r2SCAN gives alpha-germanium selenide (temperature: 300, carriers: holes, doping: 19) a hole deformation potential of 2.4 eV and an electronic dielectric constant supplied to AMSET of 12.7.

r2SCAN gives Nowotny chimney-ladder Tc4Si7 a hole effective mass mh* in the (001) plane of 0.74 m0 and a c-axis hole effective mass of 3.0 m0.

HSE06 predicts that holes trapped by the film itself in a-Sn33.33O66.67 (avg. over sites) (remark: this method missed its lab check; a learned potential made the glass; often inside a band) has a vertical trap level above the valence band edge for q = +1 → 0 of 2.51 eV and an EC − Et, vertical transition +1 → 0 of -0.20 eV.

r2SCAN predicts that Mn4Os2Zn2C (P4/mmm) has a μ0H_a (r2SCAN, self-consistent) of -41.7 T, a magnetic hardness parameter κ (self-consistent r2SCAN) of 0.00, a self-consistent r2SCAN energy-product limit of 0 kJ/m³ and a r2SCAN saturation magnetization μ_0M_s of 1.30 T.